DFT results

ordered Cd$_{0.375}$Zn$_{0.625}$Br$_{2}$ (P2/m), (100) facet | r2SCAN+rVV10 | surface energy σ: 0.22 J m⁻²
CdBe2Se3 (Fdd2), electrons | r2SCAN + spin-orbit coupling | 900 K Seebeck coefficient when doped to 1e+18 carriers per cubic centimeter: -524 μV K⁻¹ | 900 K Seebeck coefficient when doped to 1e+19 carriers per cubic centimeter: -332 μV K⁻¹ | 900 K Seebeck coefficient when doped to 1e+20 carriers per cubic centimeter: -175 μV K⁻¹ | 900 K Seebeck coefficient when doped to 1e+21 carriers per cubic centimeter: -78 μV K⁻¹